Computed values

In2GaAlSb4 (Amm2, #38) / MACE-MPA-0 (machine-learned potential) / cell volume per atom 32.8 Å^3/atom
PmScS3 (Pnma, #62) / r²SCAN / ΔEf -2.32 eV atom⁻¹
Ta5Al (P2/m) / mBEEF / density of states N(E) averaged over approximately EF ± 0.4 eV 0.931 states/eV per atom
hexagonal perovskite Ba5Nb4O15 / r²SCAN / strongest IR peak position 107 cm^-1 / infrared intensity IIR of the strongest IR-active phonon 6130 km/mol / total infrared absorption intensity 31549 km/mol / ωLO,max 855 cm^-1
CaMgSi (F-43m, #216) / PET-MAD-S 1.6+D3(BJ) (machine-learned potential) / frequency of the lowest Γ-point optical mode (negative values denote imaginary frequencies) 233.5 cm^-1 / average lattice thermal conductivity at room temperature 6.622 W m⁻¹ K⁻¹ / average lattice thermal conductivity of the isotopically pure crystal at room temperature 6.752 W m⁻¹ K⁻¹
V4W3Fe (P4/mmm, #123) / r²SCAN / magnitude of ms(Fe) with SOC 2.38 μB
C4H14O8P2Zn (C2/c) / r2SCAN+rVV10 / second-order elastic constant C46 -5.8 GPa
GaBAs2 (R3m) / BEEF-vdW / cell volume per atom 18.9 Å^3/atom
1L PdSe2 in contact with Ti2CCl2 / r2SCAN+rVV10 / Wad (unrelaxed) 0.233 J m⁻² / interfacial separation d_int 3.256 Å / contact work function 4.632 eV / vacuum level shift on adding the 2D layer 0.103 eV
Cs3InBr6 (Fm-3m, #225) / r²SCAN / theoretical density 3.748 g/cc / mean nearest-neighbor separation 3.068 Å / unit-cell parameter a 12.07 Å / average distance from the In site to its 6 nearest neighbors 2.679 Å
Ta2Cr3Co (R-3m, #166) / r²SCAN / second-order elastic constant C11 327 GPa / second-order elastic constant C12 171 GPa / second-order elastic constant C13 186 GPa / second-order elastic constant C33 411 GPa / second-order elastic constant C44 95.7 GPa / second-order elastic constant C14 22.5 GPa
Sc2GaAs (Cmcm, #63) / r²SCAN / Re εr at 633 nm wavelength 7.1 / imaginary part of the dielectric constant at a wavelength of 633 nm 18
K2PbNi(NO2)6 (Fm-3, #202) / r2SCAN+U / energy above hull (E_hull) 112 meV per atom / theoretical density 3.49 g/cc / formation energy E_f calculated with spin–orbit coupling (SOC) -0.768 eV atom⁻¹
La4PNSe2 (P2/m) / r2SCAN+rVV10 / N 2p PDOS per atom integrated over occupied states 4.0 / occupied N 2p band center relative to the Fermi level -2.59 eV / Se 4p PDOS per atom integrated over occupied states 4.5 / occupied Se 4p band center relative to the Fermi level -3.84 eV
K2GeCl6 (I4/m, #87) / PBEsol / frequency of the lowest Γ-point optical mode (negative values denote imaginary frequencies) 25.54 cm^-1 / average electronic part of the relative permittivity 3.056 / orientationally averaged refractive index in the long-wavelength limit 1.748
Cs2Rb2CdSb2 (R-3m) / r2SCAN+rVV10 shifted to the HSE06 gap / calculated optical absorption onset relative to Eg 0.74 eV / direct-transition absorption onset at α = 10 × 10⁴ cm⁻¹ 2.28 eV / absorption coefficient at 589 nm from direct transitions 3.0 per μm / limiting efficiency of a 0.5-micrometre-thick solar cell based on the direct absorption spectrum 14.7 %
Nb2MoTe6 (C2/m) / r2SCAN+rVV10 / ε2^inter(0.5 eV) 27 / ε2^inter(0.75 eV) 15 / ε2^inter(1 eV) 12 / ε2^inter(1.25 eV) 7.9 / ε2^inter(1.5 eV) 7.2 / ε2^inter(2 eV) 12
I-42d CuAlSe2(110)/I-42d MgSiAs2(110) heterointerface / r2SCAN+rVV10 (remark: this method missed its lab check) / VBO (CuAlSe2 − MgSiAs2) 0.24 eV / CBO (CuAlSe2 − MgSiAs2) 0.31 eV
marcasite-type RuTe2, nitrogen on the tellurium site (NTe), in the growth that favours it most / r2SCAN with HSE06 band edges (remark: further charges may be stable) / defect formation energy of the +1 charge state for EF at the valence band edge 4.14 eV / defect formation energy of the 0 charge state for EF at the valence band edge 5.04 eV / defect formation energy of the -1 charge state for EF at the valence band edge 5.58 eV
CaLaPS (R3m, #160) / r2SCAN + SOC / energy separation of the spin-split valence bands 0.00 meV / conduction-electron spin splitting 0.00 meV / conduction-band spin-splitting constant α 0.09 eV Å
Be5Te3Se2 (I-4m2, #119), neutral beryllium vacancy (VBe), site 4e at 0 0 0.2, Be-rich / r²SCAN / formation energy E_f 2.40 eV
Fe5Ir (Cmmm, #65) / r²SCAN / shear modulus G 82 GPa
PtP2O6 (Pmna, #53), free carriers (electrons) / r2SCAN + SOC / absolute Seebeck coefficient S(T = 300 K) at doping level N = 1e+18 cm⁻³ -719 μV/K / absolute Seebeck coefficient S(T = 300 K) at doping level N = 1e+19 cm⁻³ -521 μV/K / absolute Seebeck coefficient S(T = 300 K) at doping level N = 1e+20 cm⁻³ -324 μV/K / absolute Seebeck coefficient S(T = 300 K) at doping level N = 1e+21 cm⁻³ -134 μV/K
LaY2ScIn4 (R-3m, #166) / PBEsol / incompressibility 62 GPa